Calculations on Pt2Pb4Sb2O13 (space group Imm2) with DFT (r2SCAN) yield an electron mass parallel to the a-axis of 0.32 mₑ, an electron effective mass along [010] of 0.34 mₑ and a c-axis electron effective mass of 0.35 mₑ.
Calculations on PuHg3Te2F6 (space group C2/m) with r2SCAN+rVV10 yield a c-axis electron effective mass of 28 mₑ.